Simulation summary

According to r2SCAN + SOC, valence-band holes in SrGaPO (P6_3mc) has a maximum S²σ/τ at 300 K for abs(S) ≥ 100 μV/K of 10 ×10¹⁰ W/(m K² s).